First-principles data

r2SCAN+rVV10 predicts that AuH2P (P41, No. 76) has a unit cell volume of 244.8 Å³ and a number of atoms in the cell of 16.
r²SCAN gives Y4Ir7Pb6 (Im-3m) a unit cell volume of 698.7 Å³ and a number of formula units Z of 2.
HISS gives Ga5N2AsSb2 (Cm) a unit cell volume of 379.1 Å³ and a number of atoms in the cell of 20.
r²SCAN predicts that Fe8ScTa2Zr (P3m1, No. 156) has a conventional cell volume (12 atoms) of 169.3 Å³.
r2SCAN+U gives LaMo16O48Y15 (Cm, No. 8) a conventional cell volume (Z = 2) of 1990 Å³ and a volume per atom of 12.44 Å³.
r²SCAN predicts that B8Hf7Sn3 (P-6m2, No. 187) has a cell volume V of 247.5 Å³ and a number of atoms in the cell of 18.
GGA-PBE predicts that TlPbVS4 (I222) has a cell volume of 446.6 Å³ and a number of formula units Z of 2.
N12 gives BaCaS2 (P63/mmc, No. 194) a volume of the unit cell of 211.9 Å³ and a number of formula units Z of 2.
r²SCAN gives ordered In3Se0.75S0.25 (R-3m, No. 166) a conventional cell volume (hexagonal axes, 48 atoms) of 1266 Å³.
r²SCAN gives Co2Ga3Hf3Ni (P-62m, No. 189) a volume of the conventional unit cell of 135.5 Å³, a number of atoms in the cell of 9 and a volume per atom of 15.05 Å³.
r2SCAN+rVV10 gives NaSe4TmZr (P2/c, No. 13) a cell volume V of 367.4 Å³, a number of formula units Z of 2 and a volume per atom of 26.24 Å³.
GGA-PBEsol gives beta-Sn-type indium(III) antimonide a unit-cell volume (Z = 2) of 106.8 Å³ and a volume per atom of 26.70 Å³.